First-principles data

Task: estimate the DFT-r2SCAN result for orthorhombic Ca₈Zn₂Al in #71.
Answer: rigidity modulus 11.8 GPa, elastic modulus 30.5 GPa, lateral contraction ratio ν 0.29, density 2.29 g/cm3 and K 24.4 GPa

Q: What does DFT-r2SCAN give for CdGeP₂ chalcopyrite?
A: The rigidity modulus is 39 GPa and the elastic modulus is 99 GPa.

Task: estimate the DFT-r2SCAN result for hexagonal Y₃AlN₂ in #194.
Answer: rigidity modulus 73.3 GPa and elastic modulus 180 GPa

Task: estimate the DFT-r2SCAN result for tetragonal Y₈RhPt₅ in #82.
Answer: rigidity modulus 18.0 GPa, elastic modulus 50.5 GPa, lateral contraction ratio ν 0.40, density 9.05 g/cm3, K 87.7 GPa and universal anisotropy factor AU 3.0

Task: estimate the r2SCAN+rVV10 result for Pr3CBr5 in P-1.
Answer: rigidity modulus 13.1 GPa, elastic modulus 33.2 GPa, lateral contraction ratio ν 0.26, density 4.99 g/cm3, K 22.8 GPa and universal anisotropy factor AU 1.7

Q: What does DFT-r2SCAN give for hexagonal SrAuAs in #194?
A: The rigidity modulus is 35.9 GPa, the elastic modulus is 90.7 GPa, the lateral contraction ratio ν is 0.26, the density is 8.03 g/cm3, the K is 59.2 GPa and the universal anisotropy factor AU is 0.46.

Q: What does r2SCAN+rVV10 give for tetragonal AuSn₄Te₅ in #139?
A: The rigidity modulus is 23.9 GPa, the elastic modulus is 62.1 GPa, the lateral contraction ratio ν is 0.30, the density is 7.34 g/cm3, the K is 51.5 GPa and the universal anisotropy factor AU is 2.9.

Task: estimate the DFT-r2SCAN result for monoclinic Mg₈Sn₂Bi in #12.
Answer: rigidity modulus 17.7 GPa, elastic modulus 45.8 GPa, lateral contraction ratio ν 0.29, density 4.08 g/cm3, K 36.5 GPa and universal anisotropy factor AU 0.48

Q: What does DFT-r2SCAN give for cubic Rh₇Al in #225?
A: The rigidity modulus is 141 GPa, the elastic modulus is 359 GPa, the lateral contraction ratio ν is 0.27, the density is 11.4 g/cm3, the K is 264 GPa and the universal anisotropy factor AU is 0.46.

Task: estimate the r2SCAN+rVV10 result for triclinic C₆H₄O₄N₂·H₂O in #2.
Answer: rigidity modulus 13 GPa and elastic modulus 32 GPa

Task: estimate the DFT-r2SCAN result for orthorhombic BaCaF₄ in #36.
Answer: rigidity modulus 20 GPa and elastic modulus 53 GPa

Q: What does DFT-r2SCAN give for rhombohedral Sr₄IrO₆ in #167?
A: The rigidity modulus is 51 GPa and the elastic modulus is 133 GPa.